Simulation summary

In₂SiTe (I4̄2d, no. 122) | HSE06+D3 | net moment 0.00 μB/formula unit
potassium tetrachloromanganate(II) (K₂MnCl₄) (Fd3̄m, no. 227) | r2SCAN+U+rVV10 (remark: the magnetic order is undecided) | net moment 0.00 μB/formula unit
Cu₂CdSnO₄ (P3̄m1, no. 164) | r2SCAN meta-GGA (remark: another spin order may be lower) | net moment 0.58 μB/formula unit
Ba₃UN₄ (Fmm2, no. 42) | r2SCAN+rVV10 | net moment 0.00 μB/formula unit
CaV₇O₈ (Fm3̄m, no. 225) | r2SCAN+U | net moment 0.00 μB/formula unit
Zn₂GeAs₅ (I4̄2m, no. 121) | r2SCAN meta-GGA | net moment 0.00 μB/formula unit
LiGeSbTe₃ (P3m1, no. 156) | r2SCANh | net moment 0.00 μB/formula unit
La₅Ru₃Ga₂ (I2₁3, no. 199) | r2SCAN meta-GGA | net moment 0.00 μB/formula unit
Zr₂TiN₄ (P4₁22, no. 91) | r2SCAN meta-GGA | net moment 0.00 μB/formula unit
LiMg₂Cu₃ (Cmmm, no. 65) | r2SCAN meta-GGA | net moment 0.00 μB/formula unit
CsMnBr3 (P63/mmc) | HSE06 hybrid DFT (remark: in its own antiferromagnetic order) | net moment 0.00 μB/formula unit
Ce₃Th₄O₁₄ (C2/m, no. 12) | r2SCAN+rVV10 | net moment 0.00 μB/formula unit
GdCu₃O₃ (P2/c, no. 13) | r2SCAN meta-GGA | net moment 0.00 μB/formula unit
VRuAs (Pnma) | DFT (PBEsol) | net moment 0.00 μB/formula unit
K₂MoF₆ (P3̄m1, no. 164) | r2SCAN meta-GGA | net moment 2.00 μB/formula unit
BaCoGe₂O₆ (C2/c, no. 15) | r2SCAN meta-GGA | net moment 0.00 μB/formula unit
Cs₃LaBr₆ (P2₁/c, no. 14) | r2SCAN+rVV10 | net moment 0.00 μB/formula unit
BeGeW2Te6 (Cm) | r2SCAN+rVV10 | net moment 1.2 μB/formula unit
Y₂SnC₆ (P3̄m1, no. 164) | r2SCAN+rVV10 | net moment 0.00 μB/formula unit
Mn2Rh2BiSb (P-4m2) | mBEEF (remark: another spin order may be lower) | net moment 7.75 μB/formula unit
Na₁₅W₄O₂₀ (P1̄, no. 2) | r2SCANh (remark: the magnetic order is undecided) | net moment 1.00 μB/formula unit
Hg₄OF₆ (P6₃mc, no. 186) | r2SCAN meta-GGA | net moment 0.00 μB/formula unit
RbAuP (P4₁2₁2, no. 92) | r2SCAN+rVV10 | net moment 0.00 μB/formula unit
Ni3Sb(PO4)4 (Pm) | r2SCAN+U | net moment 5.00 μB/formula unit